First-principles data

crystal  space group  system  functional  remark  result
strontium chlorapatite (Sr5(PO4)3Cl)  -  -  hybrid DFT (HSE06)  -  computed bandgap energy 6.92 eV
RbKZn2BiAs  No. 156  -  r2SCAN+rVV10  -  imaginary part of the interband dielectric function at 3 eV 11; imaginary part of the interband dielectric function at 5 eV 4.4
C3H3LiMnO6  No. 198  -  hybrid DFT (HSE06)  -  computed lowest direct bandgap 4.90 eV
CuPN2  No. 122  N 1s core level  hybrid DFT (HSE06)  -  BE relative to the VBM 396.75 eV
AgZnFeF6 (silver zinc iron fluoride)  No. 163  -  r2SCAN+U  -  rms vibrational amplitude of silver in the c direction at 298 K 0.118 Å; rms thermal displacement of Ag atoms normal to the c axis at 298 K 0.136 Å; rms vibrational amplitude of zinc in the c direction at 298 K 0.150 Å; rms thermal displacement of Zn atoms normal to the c axis at 298 K 0.105 Å; rms vibrational amplitude of iron in the c direction at 298 K 0.134 Å; rms thermal displacement of Fe atoms normal to the c axis at 298 K 0.101 Å
LaAuAl2 intermetallic  No. 63  -  DFT (r2SCAN)  -  elastic stiffness constant C11 144 GPa; elastic stiffness constant C12 75.7 GPa; elastic stiffness constant C13 70.1 GPa; elastic stiffness constant C22 156 GPa; elastic stiffness constant C23 35.7 GPa; elastic stiffness constant C33 145 GPa
Pd2TiSb (palladium titanium antimonide)  No. 123  -  DFT (r2SCAN)  -  wavelength of the reflectance dip 650 nm; dip reflectance 45 %
ErPdSn intermetallic  No. 189  -  DFT (r2SCAN)  -  d_NN(Pd–Sn) 2.77 Å; d_NN(Er–Pd) 3.01 Å
CaMgSe2 (calcium magnesium selenide)  No. 123  -  B1WC  -  computed smallest valence-to-conduction band gap at the same k-point 2.307 eV
LuPt intermetallic  No. 221  -  DFT (r2SCAN)  -  volume per atom 19.7 Å3/atom
MgCd3Te4  Amm2  Mg on Cd's site, site 4e at 0.5 0.25 0.25, in the growth that favours it most  r2SCAN+rVV10 with HSE06 band edges  -  ΔE_f(q = 0) with the Fermi energy at the VBM 0.00 eV
cubic BN(110) deposited on Er2O2Se(01-11)  -  -  r2SCAN+rVV10  -  interface separation energy 0.887 J/m^2; shortest interfacial contact distance 1.49 Å; interface dipole Δ 1.07 eV
HfZrO4 (hafnium zirconium oxide)  No. 7  O vacancy next to an Y substitutional on Hf, long-range-ordered alloy  hybrid DFT (HSE06)  -  binding energy of the complex (energy released on pairing) for Y_Hf′ + V_O^•• → (Y_Hf–V_O)^• 0.66 eV; binding energy of the complex (energy released on pairing) for Y_Hf′ + V_O^• → (Y_Hf–V_O)^× 0.52 eV; binding energy of the complex (energy released on pairing) for Y_Hf′ + V_O^× → (Y_Hf–V_O)′ 0.06 eV; binding energy of the complex (energy released on pairing) for Y_Hf′ + V_O′′ → (Y_Hf–V_O)′′′ -0.16 eV
YPdSi2 (yttrium palladium silicide)  No. 166  -  rSCAN  -  mean density of states in a window of roughly ±0.2 eV centred on E_F 0.330 states/eV per atom; mean Fermi velocity ⟨v_F⟩ 6.542 10⁵ m/s
IrSbP  No. 14  N substitutional on P, under the most favorable growth conditions for the defect  r2SCAN with HSE06 band edges  -  formation energy with the Fermi level at midgap 2.96 eV
Cs3TlCa2Cl9  P-3m1  -  r2SCAN+rVV10 shifted to the HSE06 gap  -  n(E ⊥ c) at 589 nm 1.79; refractive index at 589 nm for light polarized along c 1.81
(101) SrCu2(SeO3)2Cl2 surface  No. 4  CuCl termination above SeO, from the bulk band edges  DFT (r2SCAN)  -  surface ionization potential (IP) 6.44 eV
BaNiC2O6  No. 166  -  r2SCAN-L  not the ground state; doubtful  electron effective mass m* 1.76 m₀
Sr3Si2As4  No. 15  hole carriers  HSE06 + spin-orbit coupling  -  Seebeck coefficient (1e+18 cm⁻³ doping, 900 K) 702 uV/K; Seebeck coefficient (1e+19 cm⁻³ doping, 900 K) 505 uV/K; Seebeck coefficient (1e+20 cm⁻³ doping, 900 K) 310 uV/K; Seebeck coefficient (1e+21 cm⁻³ doping, 900 K) 128 uV/K
Zn2V3O8  P1  -  r2SCAN+U  -  elastic stiffness constant C44 58.1 GPa; elastic stiffness constant C55 75.8 GPa; elastic stiffness constant C66 45.3 GPa; elastic stiffness constant C14 6.9 GPa; elastic stiffness constant C15 -3.4 GPa; elastic stiffness constant C16 -4.6 GPa
MgNi2P (magnesium nickel phosphide)  No. 62  (301) face, spin polarization neglected  DFT (r2SCAN)  -  surface formation energy 1.45 J/m^2
TiMn2S6 (titanium manganese sulfide)  No. 164  -  rev-vdW-DF2  -  volume per atom 17.5 Å3/atom
LaNiB4 (lanthanum nickel boride)  No. 139  -  DFT (r2SCAN)  -  volume per atom 10.9 Å3/atom
Ba3Sr2 intermetallic  No. 166  -  DFT (r2SCAN)  -  shear modulus of elasticity 4.2 GPa; Young modulus 11.0 GPa; transverse contraction ratio 0.30; calculated density 3.03 g/cc; B 9.3 GPa; A^U 8.1